Simulation summary

formula	space group	theory	integrated intensity of the strongest infrared band [km/mol per formula unit]	total integrated infrared absorption intensity per unit volume [km/mol per Å³]	strongest IR peak intensity normalized to the sum of all IR intensities [%]	frequency of the highest optical mode at q = 0 neglecting LO–TO splitting [cm⁻¹]
Mg2HgCdS4	I-42m	r2SCAN meta-GGA	881	14.36	32	343